| formula | space group | theory | result |
|---|---|---|---|
| LaPd2Pb | Pmma | r2SCAN | unit cell volume 185.2 Å³; number of atoms in the cell 8; volume per atom 23.15 Å³ |
| gallium aluminum antimonide GaAl₄Sb₅ | No. 160 | PBEsol | cell volume V (hexagonal axes) 875.9 Å³; number of formula units Z 3; volume per atom 29.20 Å³ |
| double perovskite Ba₂EuSbO₆ | - | r2SCAN | cell volume V 617.2 Å³; number of atoms in the cell 40 |
| strontium niobium selenide SrNbSe₃ | No. 221 | PBEsol | volume of the unit cell (Z = 1) 127.2 Å³ |
| BiSbTe₃ | No. 10 | LDA | conventional cell volume (Z = 2) 319.4 Å³; volume per atom 31.94 Å³ |
| TiNbCo4Ag2 | P-4m2 | PBEsol | volume of the unit cell 103.2 Å³; number of atoms in the cell 8 |
| intermetallic Tm₃In | No. 221 | r2SCAN | volume of the unit cell (Z = 1) 107.8 Å³ |
| intermetallic RuCoAl₄ | No. 166 | SevenNet-l3i5 (machine-learned potential) | unit cell volume (hexagonal axes, 18 atoms) 285.9 Å³ |
| Ag₂Hg₂GeO₅ | No. 5 | r2SCAN+rVV10 | unit cell volume 606.8 Å³; number of atoms in the cell 40 |
| RbKSeBr₃Cl₃ | No. 160 | r2SCAN+D3(BJ) | volume of the unit cell (hexagonal axes) 1584 Å³; number of formula units Z 6 |
| intermetallic NbVMo | No. 156 | HSE06 | volume of the unit cell 46.25 Å³; number of atoms in the cell 3; volume per atom 15.42 Å³ |
| CdGeAl₂O₅ | No. 156 | r2SCAN+rVV10 | unit cell volume 98.72 Å³; number of atoms in the cell 9 |
| zirconium titanium nitride ZrTiN₂ | No. 8 | PBEsol | volume of the unit cell 256.3 Å³; number of formula units Z 6 |
| Nb5W3 | Cmmm | r2SCAN | unit cell volume 273.0 Å³; number of atoms in the cell 16; volume per atom 17.06 Å³ |
| delafossite copper aluminum dioxide | No. 166 | r2SCAN | cell volume V (hexagonal axes) 118.8 Å³; number of atoms in the cell 12 |
| Li₇Mn₂O₆F₃ | No. 162 | r2SCAN+U | unit cell volume (18 atoms) 146.5 Å³ |
| intermetallic TiTaAl₂ | No. 47 | PBE | volume of the conventional unit cell 65.89 Å³; number of formula units Z 1; volume per atom 16.47 Å³ |
| BaTaO3 | Pm-3m | PBEsol | volume of the conventional unit cell (Z = 1) 68.08 Å³; volume per atom 13.62 Å³ |
| bismuth iron oxide | No. 54 | r2SCAN+U | volume of the unit cell (Z = 4) 286.6 Å³; volume per atom 14.33 Å³ |
| intermetallic CuZn₆ | No. 225 | PET-MAD-S 1.6 (machine-learned potential) | volume of the unit cell 411.8 Å³; number of formula units Z 4 |
| intermetallic CuCoNi₂Al₄ | No. 47 | PET-OMat-S (machine-learned potential) | conventional cell volume (Z = 1) 97.67 Å³ |
| CsCu2SbCl6 | R-3 | r2SCAN+rVV10 | unit cell volume (hexagonal axes) 944.4 Å³; number of atoms in the cell 30 |
| CsCuO | I41/acd | r2SCAN+U | unit cell volume (48 atoms) 1153 Å³ |
| zirconium aluminum nitride Zr₂AlN | No. 194 | PBEsol | unit cell volume 128.7 Å³; number of formula units Z 2 |
| anti-CdI2-type ditantalum carbide | - | PW91 | cell volume 42.11 Å³; number of atoms in the cell 3 |
| barium iron cobalt oxide Ba₄FeCoO₆ | No. 12 | PBEsol | unit cell volume (Z = 2) 389.8 Å³ |
| Ga2ScB3N6 | P-62m | HSE06+D3 | cell volume V (12 atoms) 168.6 Å³ |
| nickel palladium indium nitride Ni₁₀Pd₅In₅N₃ | No. 123 | r2SCAN | cell volume (Z = 1) 293.9 Å³; volume per atom 12.78 Å³ |
| GaB2N3 | Imm2 | PET-OMAD-S (machine-learned potential) | cell volume V (Z = 2) 88.84 Å³ |
| barium platinum silicide BaPtSi₃ | No. 107 | r2SCAN | cell volume V (10 atoms) 197.2 Å³ |
| barium nickel oxide Ba₃NiO₄ | No. 167 | r2SCAN | cell volume (hexagonal axes) 884.6 Å³; number of formula units Z 6 |
| ZnTe | P6422 | r2SCAN | cell volume V (6 atoms) 155.5 Å³; volume per atom 25.92 Å³ |